First-principles data

Formula & Symmetry & Functional & Magnitude of the Co spin magnetic moment with spin-orbit coupling [Bohr magnetons] & Magnitude of the Pt spin magnetic moment with spin-orbit coupling [Bohr magnetons] & Total spin moment M$_{spin}$ with spin–orbit coupling (SOC) [μB per formula unit] \\
\hline
Co$_5$Pt & Cmmm, orthorhombic & r2SCAN & 2.02 & 0.37 & 9.90 \\